First-principles data

Within GGA-PBE, MgCdZn4O6 (space group P2/m) (+0.8% biaxial strain in the (001) plane) is found to have an electron band mass of 0.17 mₑ. beta-cristobalite SiO2 (space group I-42d) was studied in mBJ, where its electron band mass equals 0.65 mₑ. In the lab, SiO2 (amorphous) shows an electron mass of 0.5 m_e (film, tunnelling effective mass, thermally grown thin oxide, Fowler-Nordheim tunnelling). NaLiBa2Bi2 (space group P-6m2) was studied in r2SCAN+rVV10, where its electron band mass equals 0.34 mₑ. 2H-SnS2 (+1% biaxial strain parallel to (0001), zero out-of-plane strain) was studied in LDA (VWN), where its electron band mass equals 0.37 mₑ. GaAl2P2As (space group I-4m2) was studied in SCAN (remark: doubtful), where its electron band mass equals 0.34 mₑ. Within r2SCAN meta-GGA, Ba3AsN (space group P63/mmc) is found to have an electron band mass of 0.45 mₑ. Within r2SCAN meta-GGA, LuInGa2O6 (space group P31m) is found to have an electron band mass of 0.30 mₑ. CaMgCu2As2 (space group P4/nmm) was studied in r2SCAN meta-GGA, where its electron band mass equals 0.80 mₑ. ordered AlP0.8As0.2 (space group R3m) was studied in LAK, where its electron band mass equals 0.35 mₑ. Within r2SCAN meta-GGA, CdMg2N2 (space group P-3m1) is found to have an electron band mass of 0.13 mₑ. cubic K3Bi was studied in r2SCAN meta-GGA, where its electron band mass equals 0.10 mₑ. Within GGA-PBEsol, Sr2ZnN2 (space group I4/mmm) (on the lattice of Ca2ZnN2) (remark: doubtful) is found to have an electron band mass of 0.79 mₑ. Within r2SCAN meta-GGA, CaAgTeF (space group P4/nmm) is found to have an electron band mass of 0.27 mₑ. BN (space group F-43m) was studied in mBJ, where its electron band mass equals 0.40 mₑ. MgGeO3 (space group R-3c) was studied in r2SCAN meta-GGA, where its electron band mass equals 0.40 mₑ. CaCN2 (space group R-3m) (lattice parameters set to CdCN2 values) was studied in r2SCAN meta-GGA, where its electron band mass equals 0.58 mₑ. rock-salt BaS (space group Fm-3m) ((001) biaxial strain, ε = -0.5%) was studied in r2SCAN meta-GGA (remark: doubtful), where its electron band mass equals 0.44 mₑ. MgAl2O4 spinel (space group Fd-3m) was studied in GGA-PBE, where its electron band mass equals 0.38 mₑ. Within PBEsol+D3, ordered Mg0.5Zn0.5O (space group P3m1) (uniaxial strain ∥ [0001]: +1.5%) is found to have an electron band mass of 0.25 mₑ. Within GGA-PBE, CdZn2S2Te (space group P3m1) (remark: doubtful: the gap is so narrow that the bands may be inverted) is found to have an electron band mass of 0.09 mₑ. YAlN2 (space group P3m1) ((0001) biaxial strain, ε = +1.5%) was studied in PBEsol+SOC, where its electron band mass equals 0.24 mₑ. Within GLLB-SC, In2AlN3 (space group P-3m1) (+2.4% uniaxial strain along [0001]) is found to have an electron band mass of 0.15 mₑ. Within MS2, cristobalite-type BAsO4 is found to have an electron band mass of 0.66 mₑ. Within GGA-PBEsol, zinc-blende InP (space group F-43m) (-2.25% [001] uniaxial strain, lateral dimensions fixed) is found to have an electron band mass of 0.05 mₑ. Experiment gives unstrained InP (F-43m) an electron mass of 0.079 m_e (298 K, density-of-states).